Calculated properties

chalcopyrite Ga2AsP in I-42d, holes
functional: r2SCAN with spin–orbit coupling
largest ratio of power factor to scattering time at 300 K with a thermopower of at least 100 μV/K in magnitude: 8.8 ×10¹⁰ W/(m K² s)
largest ratio of power factor to scattering time at 600 K with a thermopower of at least 100 μV/K in magnitude: 36 ×10¹⁰ W/(m K² s)

Ba2BiInSe5 in Cmc21, holes
functional: HSE06 with spin–orbit coupling
peak relaxation-time-normalized power factor at 300 K: 9.0 ×10¹⁰ W/(m K² s)
peak relaxation-time-normalized power factor at 600 K: 17 ×10¹⁰ W/(m K² s)
peak relaxation-time-normalized power factor at 900 K: 21 ×10¹⁰ W/(m K² s)

ThCu2Si2 in I4/mmm, holes
functional: r2SCAN with spin–orbit coupling
remark: The undoped crystal's own electrons and holes change the coefficient by 10 μV/K or more up to 10²¹ per cm³ at 300 K, up to 10²¹ at 600 K and up to 10²¹ at 900 K, and the second set's often at heavier doping and lower temperature too. Those values, of which some even have their sign reversed, hang on the overlap, and on giving electrons and holes the same relaxation time. r2SCAN can close a real gap
peak relaxation-time-normalized power factor at 300 K: 0.79 ×10¹⁰ W/(m K² s)
peak relaxation-time-normalized power factor at 600 K: 0.60 ×10¹⁰ W/(m K² s)
peak relaxation-time-normalized power factor at 900 K: 0.035 ×10¹⁰ W/(m K² s)

InGaAlSb3 in Imm2, hole-type charge carriers
functional: r2SCAN with spin–orbit coupling
remark: The undoped crystal's own electrons and holes change the coefficient by 10 μV/K or more up to 10¹⁸ per cm³ at 600 K and up to 10¹⁹ at 900 K, and the second set's often at heavier doping and lower temperature too. Those values, of which some even have their sign reversed, hang on the gap, and on giving electrons and holes the same relaxation time. r2SCAN usually makes a gap too narrow. HSE06 gives these bands a gap of 0.72 eV
largest ratio of power factor to scattering time at 600 K with a thermopower of at least 100 μV/K in magnitude: 14 ×10¹⁰ W/(m K² s)

Zn2SnGeAs4 in I-4, hole-type charge carriers
functional: r2SCAN with spin–orbit coupling
remark: The undoped crystal's own electrons and holes change the coefficient by 10 μV/K or more up to 10¹⁸ per cm³ at 600 K and up to 10¹⁹ at 900 K, and the second set's often at heavier doping and lower temperature too. Those values, of which some even have their sign reversed, hang on the gap, and on giving electrons and holes the same relaxation time. r2SCAN usually makes a gap too narrow. HSE06 gives these bands a gap of 0.82 eV
peak relaxation-time-normalized power factor at 300 K: 8.7 ×10¹⁰ W/(m K² s)
peak relaxation-time-normalized power factor at 600 K: 31 ×10¹⁰ W/(m K² s)
peak relaxation-time-normalized power factor at 900 K: 60 ×10¹⁰ W/(m K² s)

MgSb4Se7 in C2/m, holes
functional: HSE06 with spin–orbit coupling
peak relaxation-time-normalized power factor at 300 K: 23 ×10¹⁰ W/(m K² s)
peak relaxation-time-normalized power factor at 600 K: 40 ×10¹⁰ W/(m K² s)
peak relaxation-time-normalized power factor at 900 K: 45 ×10¹⁰ W/(m K² s)

C2H8Li2N10O3 in P-1, conduction electrons
functional: HSE06 with spin–orbit coupling
remark: The electrons are so heavy that they may hop rather than move in bands, which the calculation assumes
peak relaxation-time-normalized power factor at 300 K: 4.9 ×10¹⁰ W/(m K² s)
peak relaxation-time-normalized power factor at 600 K: 4.9 ×10¹⁰ W/(m K² s)
peak relaxation-time-normalized power factor at 900 K: 4.2 ×10¹⁰ W/(m K² s)

Ba5Bi2O2 in P4/mmm, hole-type charge carriers
functional: HSE06 with spin–orbit coupling
peak relaxation-time-normalized power factor at 300 K: 2.4 ×10¹⁰ W/(m K² s)
peak relaxation-time-normalized power factor at 600 K: 8.0 ×10¹⁰ W/(m K² s)
peak relaxation-time-normalized power factor at 900 K: 14 ×10¹⁰ W/(m K² s)

CoSb2-type rhodium diphosphide, hole-type charge carriers
functional: r2SCAN with spin–orbit coupling
remark: The undoped crystal's own electrons and holes change the coefficient by 10 μV/K or more up to 10¹⁹ per cm³ at 600 K and up to 10¹⁹ at 900 K, and the second set's often at heavier doping and lower temperature too. Those values hang on the gap, and on giving electrons and holes the same relaxation time. r2SCAN usually makes a gap too narrow. HSE06 gives these bands a gap of 0.81 eV
peak relaxation-time-normalized power factor at 300 K: 21 ×10¹⁰ W/(m K² s)
peak relaxation-time-normalized power factor at 600 K: 52 ×10¹⁰ W/(m K² s)
peak relaxation-time-normalized power factor at 900 K: 83 ×10¹⁰ W/(m K² s)

CdAlSbS in R3m, hole-type charge carriers
functional: r2SCAN with spin–orbit coupling
remark: The undoped crystal's own electrons and holes change the coefficient by 10 μV/K or more up to 10¹⁸ per cm³ at 600 K and up to 10¹⁹ at 900 K, and the second set's often at heavier doping and lower temperature too. Those values hang on the gap, and on giving electrons and holes the same relaxation time. r2SCAN usually makes a gap too narrow. HSE06 gives these bands a gap of 0.83 eV
largest ratio of power factor to scattering time at 600 K with a thermopower of at least 100 μV/K in magnitude: 10 ×10¹⁰ W/(m K² s)
largest ratio of power factor to scattering time at 900 K with a thermopower of at least 100 μV/K in magnitude: 19 ×10¹⁰ W/(m K² s)

Ga7AlO12 in P-1, holes
functional: r2SCAN with spin–orbit coupling
peak relaxation-time-normalized power factor at 300 K: 13 ×10¹⁰ W/(m K² s)
peak relaxation-time-normalized power factor at 600 K: 20 ×10¹⁰ W/(m K² s)
peak relaxation-time-normalized power factor at 900 K: 22 ×10¹⁰ W/(m K² s)

Mg2ScSbO6 in R3, conduction electrons
functional: HSE06 with spin–orbit coupling
largest ratio of power factor to scattering time at 300 K with a thermopower of at least 100 μV/K in magnitude: 2.8 ×10¹⁰ W/(m K² s)
largest ratio of power factor to scattering time at 600 K with a thermopower of at least 100 μV/K in magnitude: 7.7 ×10¹⁰ W/(m K² s)